Simulation summary

Within HSE06 hybrid DFT, Zr_Hf-Li_i in monoclinic HfO2 in P21/c (remark: some electrons of Zr_Hf–Li_i(0) may be the host's own) is found to have a transition level ε(1+/0) measured from the VBM of 5.15 eV and a transition level ε(1+/0) measured down from the CBM of 0.54 eV.
Within r2SCAN meta-GGA, K3EuGe2O7 in P63/mmc is found to have a N_V (300 K) of 1.5e+21 cm⁻³, a spacing between the uppermost valence band and the next one of like spin of 0.00 eV and an energy spacing ΔE between the α- and β-spin valence-band tops of 0.50 eV.
the AlGaAs2(100) [P-4m2] [zincblende (110)]/CdSnP2(110) [I-42d] heterointerface was studied in r2SCAN+rVV10 (remark: not checked against measurements), where its valence band offset E_v(AlGaAs2) − E_v(CdSnP2) equals 0.03 eV and its conduction band offset E_c(AlGaAs2) − E_c(CdSnP2) equals 0.57 eV.
Within r2SCAN meta-GGA, Au2Zn4Ga in C2/m is found to have an ε″ (interband, 0.5 eV) of 58, an ε″ (interband, 0.75 eV) of 65, an ε″ (interband, 1 eV) of 46, an ε″ (interband, 1.25 eV) of 40, an ε″ (interband, 1.5 eV) of 32 and an ε″ (interband, 2 eV) of 30.
Within HSE06 hybrid DFT, C15H12N6O3Zn in P-1 is found to have a computed smallest direct gap of 3.80 eV and a computed E_g^SOC of 3.76 eV.
V6WGe in Amm2 was studied in r2SCAN meta-GGA, where its reflectance trough wavelength equals 520 nm and its reflectance at the local minimum of the reflection spectrum equals 51 %.
Within r2SCAN+rVV10, Rb3As2Br6Cl3 in P-3m1 is found to have a number of electrons in occupied 4p states per Rb atom of 6.0, a normalized first moment of the occupied Rb 4p projected density of states about the VBM of -9.88 eV, a number of electrons in occupied 4s states per As atom of 1.9, a normalized first moment of the occupied As 4s projected density of states about the VBM of -9.67 eV, a number of electrons in occupied 4p states per As atom of 2.4 and a number of electrons in occupied 4p states per Br atom of 5.4.
AgOsCl6 in P42/m was studied in HSE06 hybrid DFT, where its computed energy band gap equals 1.67 eV.